Simulation summary

| Crystal | Space group | Case | Functional | Result |
|---|---|---|---|---|
| ordered Hf0.5Zr0.25Ti0.25N | P4/mmm | Pb substituting for Zr (PbZr), on 1 of 4 sublattice sites | r²SCAN+SOC | density of states within about 0.4 eV of the Fermi energy 0.341 states/eV per atom |
| CaV0.375Ti0.625O3 | Pnma | random alloy | r²SCAN+U | atomic volume 11.0 Å³ per atom |
| YLuVAsO8 | I-4m2 | - | DFT (PBEsol) | compression modulus 141 GPa |
| Al3As2P | P3m1 | - | PET-OMat-S+D3(BJ) (machine-learned potential) | lowest ω_opt(Γ) (< 0 if imaginary) 61.44 cm⁻¹ |